formula  space group  method  net magnetic moment [μB/formula unit]
Zn<sub>8</sub>Sn<sub>15</sub>GeO<sub>40</sub>  No. 8  r²SCANh  0.00
PdIn<sub>2</sub>  No. 225  r2SCAN meta-GGA  0.00
BaLaAg<sub>3</sub>  No. 63  r2SCAN meta-GGA  0.41
lithium iodate  No. 173  r²SCAN+rVV10  0.00
MgBeSi2P4  I-4  LAK  0.00
Na2PdPtIn  P2/m  r²SCAN+rVV10  0.00
TaCu3  P4/nmm  r2SCAN meta-GGA  0.00
FePd5Sb  P4/mmm  r2SCAN meta-GGA  0.00
FeGaB  No. 51  r2SCAN meta-GGA  0.00
Y<sub>3</sub>SBr<sub>7</sub>  No. 156  r²SCAN+rVV10  0.00
NaSr2Co8Be3Si5  P4/mmm  r2SCAN meta-GGA  0.00
Zr<sub>3</sub>Te<sub>2</sub>S<sub>4</sub>  No. 164  r²SCAN+rVV10  0.00